{"compound": "Au3K3Sb2", "space_group": "R-3m, rhombohedral", "method": "HSE06", "bulk modulus in HSE06 [GPa]": 19, "shear modulus in HSE06 [GPa]": 8, "Young's modulus in HSE06 [GPa]": 22}